DFT results

1. VOF2 (P1): r2SCAN+U μ_0M_s 0.078 T
2. Cu2SiTe3 (Cmc21): SevenNet-0 (machine-learned potential) Voigt–Reuss–Hill shear modulus 7.00 GPa, modulus of elasticity (Hill average) 20.04 GPa, ν (Hill average) 0.431, longitudinal wave speed cL in a polycrystal 3.222 km s⁻¹, shear sound speed (polycrystalline) 1.119 km s⁻¹, θD from elastic constants 126.8 K
3. Ba4AlBi8 (Pmm2): r2SCAN+rVV10 theoretical SOC-corrected band gap 0.00 eV
4. Au2AgIn2Sn (P-4m2), -2.25% equibiaxial strain in (001), other strain components zero: PET-OMAD-S (machine-learned potential) minimum optical phonon frequency ω_min at the Γ point (imaginary modes negative) 38.55 cm-1
5. AlSiAsS (P3m1): r2SCAN+rVV10 formation energy -0.6 eV atom⁻¹
6. Ga7AlP8 (F-43m): r2SCAN formation energy -0.6 eV atom⁻¹
7. AgCuAl (Ama2): r2SCAN ρ_calc 7.640 g/cc, average distance from each atom to its closest neighbor 2.595 Å, a 4.393 Å, b-axis lattice constant 4.565 Å, lattice parameter c 8.602 Å, average Ag-site bond length (12 nearest neighbors) 2.769 Å
8. Li6US6 (R-3m): r2SCAN convex hull distance ΔE_hull 51 meV/atom, cohesive energy of the solid 3.97 eV atom⁻¹, ρ_calc 2.77 g/cc, formation energy per atom including spin-orbit coupling -1.469 eV atom⁻¹
9. Ca4Cu3Zn (Pmm2): SevenNet-0 (machine-learned potential) Voigt–Reuss–Hill shear modulus 12.38 GPa, modulus of elasticity (Hill average) 32.95 GPa, ν (Hill average) 0.331, longitudinal wave speed cL in a polycrystal 3.729 km s⁻¹, shear sound speed (polycrystalline) 1.873 km s⁻¹, θD from elastic constants 215.3 K
10. K3Sr(BO3)2 (P-3m1): r2SCAN visible light transmittance of a 10 nm film 100 %, width of the photon-energy range with hyperbolic dispersion 0.25 eV, mean interband ε″ (800–2500 nm) 0.94
11. HfNi2Pd (P4/mmm): r2SCAN unscreened Drude ħω_p 2.56 eV, smallest principal value of unscreened ħω_p 2.24 eV, position of the lowest plasmon resonance 15.36 eV, αs (opaque sample) 42 %, visible light transmittance of a 10 nm film 9 %, width of the photon-energy range with hyperbolic dispersion 0.00 eV
12. columbite-type ZnV2O6, temp. 600 K: r2SCAN phonon thermal conductivity along the a axis 1.9 W/(m·K), κph ∥ b 1.6 W/(m·K), lattice part of the thermal conductivity along c 2.9 W/(m·K)